Calculated properties

rhombohedral EuOF by r²SCAN => calculated E$_{gap}$ 0.42 eV
Cr$_{2}$AgScO$_{8}$ (#119), at p = 7.5 GPa by TASK => calculated E$_{gap}$ 0.55 eV
PdS$_{2}$O$_{5}$ (#63) by r2SCAN+rVV10 => calculated E$_{gap}$ 0.88 eV
Bi$_{2}$MgCa$_{2}$ (#14) by r2SCAN+rVV10 => calculated E$_{gap}$ 0.90 eV
BeSe (#136), -1% uniaxial deformation along [001] by r²SCAN => calculated E$_{gap}$ 3.33 eV [experiment: unstrained BeSe (adamantine, F-43m): band gap 4.3 eV (300 K)]
Li2BaS2 (I4/mmm) by r2SCAN+rVV10 => calculated E$_{gap}$ 2.32 eV
Cs2CeO3 (Cmc21) by HSE => calculated E$_{gap}$ 4.00 eV
magnesiocoulsonite (V$_{2}$MgO$_{4}$) by HSE (remark: not the ground state; doubtful: the run may have ended in a false, metastable or unconverged electronic or spin state) => calculated E$_{gap}$ 0.00 eV